DFT results

Within VASP (PBEsol with hybrid band edges), Zn-doped (10^19 cm⁻³) GaSb alloyed with 20% GaAs and grown at 450 °C with an anion share of 0.3 is found to have a log10 p (cm^-3) of 19.00, a log10 of the number of compensating elementary charges per cm³ of 13.59 and a dopant supersaturation of -0.231 eV.
CdTe:Li (N_Li = 10^18.3 cm⁻³, T_growth = 1000 °C, anion share = 0.2) was studied in our DFT code (r2SCAN), where its log10 p (cm^-3) equals 18.09, its acceptor ionization energy E_A equals 0.0498 eV, its log10 of the solid solubility limit in atoms/cm³ equals 21.39 and its dopant supersaturation equals -0.716 eV.
Within VASP (PBEsol with hybrid band edges), a solid solution of 9 mol% GaSb in GaAs, Zn-doped at a level of 10^18.05 cm⁻³, grown under hydrogen (10^−1 bar, 675 °C, anion share 0.83) and thermally annealed at 400 °C is found to have a log10 p (cm^-3) of 17.99, a log10 of the solid solubility limit in atoms/cm³ of 19.96 and a dopant supersaturation of -0.745 eV.
Within VASP (PBEsol with hybrid band edges), GaSb:Zn (N_Zn = 10^19.88 cm⁻³, T_growth = 700 °C, anion share = 0.9) is found to have a log10 p (cm^-3) of 19.88, a log10 of the number of compensating elementary charges per cm³ of 17.11 and a dopant supersaturation of -0.347 eV.
Within our DFT code (r2SCAN), Ge–20% Si alloy with aluminum doping of 10^17.8 cm⁻³, grown at 600 °C under a hydrogen partial pressure of 10^−1 bar and post-annealed at 300 °C is found to have a log10 p (cm^-3) of 17.82 and a dopant supersaturation of -0.731 eV.
niobium-doped WSe2 with a dopant concentration of 10^20.52 cm⁻³, annealed at 1050 °C after growth at 1100 °C, an anion share of 0.65 and a hydrogen partial pressure of 10^0 bar was studied in HSE06 defect energies in mass action, where its log10 p (cm^-3) equals 20.52, its log10 of the solid solubility limit in atoms/cm³ equals 21.05 and its dopant supersaturation equals -0.343 eV.
Within VASP (PBEsol), SiGe grown at 900 °C with 30% Ge and Ga doping of 10^19.6 cm⁻³ is found to have a log10 p (cm^-3) of 19.60, an acceptor ionization energy E_A of 0.0277 eV, a log10 of the solid solubility limit in atoms/cm³ of 20.42 and a dopant supersaturation of -0.282 eV.
Within our DFT code (r2SCAN), as-grown Si:Ga (Ga concentration 10^19.55 cm⁻³, growth at 1200 °C) is found to have a log10 p (cm^-3) of 19.55 and a dopant supersaturation of -0.451 eV.
Be-doped (10^18.8 cm⁻³) GaAs alloyed with 20% GaP and grown at 1000 °C with an anion share of 0.65 was studied in VASP (PBEsol), where its log10 p (cm^-3) equals 18.80 and its dopant supersaturation equals -0.945 eV.
zinc-doped GaP with a dopant concentration of 10^18.75 cm⁻³, annealed at 475 °C after growth at 1000 °C, an anion share of 0.75 and a hydrogen partial pressure of 10^−1 bar was studied in VASP (PBEsol with hybrid band edges), where its log10 p (cm^-3) equals 18.58, its acceptor ionization energy E_A equals 0.0451 eV, its log10 of the number of compensating elementary charges per cm³ equals 17.87 and its dopant supersaturation equals -0.331 eV.
Within HSE (25% exact exchange in Si, 33% in Ge) defect energies with mass action, Ge, doped with 10^19.84 cm⁻³ Ga, grown at 880 °C is found to have a log10 p (cm^-3) of 19.84 and a dopant supersaturation of -0.581 eV.
InSe:Cd (N_Cd = 10^17.7 cm⁻³, T_growth = 650 °C, anion share = 1) was studied in our DFT code (r2SCAN), where its log10 p (cm^-3) equals 17.54, its log10 of the number of compensating elementary charges per cm³ equals 14.9 and its dopant supersaturation equals 0.0253 eV.